Compound	Space group	Theory	Total magnetic moment per formula unit [μB]
MoNi₄Rh	F4̄3m, no. 216	DFT-r2SCAN	1.67